First-principles data

| Compound | Space group | Functional | Cell volume [Å³] | Number of formula units Z |
|---|---|---|---|---|
| Cl2 O3 Si2 | C2, #5 | r2SCAN+rVV10 | 1075 | 8 |